When PtY4TeSe2 (space group P2/m) is calculated with r²SCAN+rVV10, the states at Fermi level with spin-orbit coupling is 0.59 per eV per atom.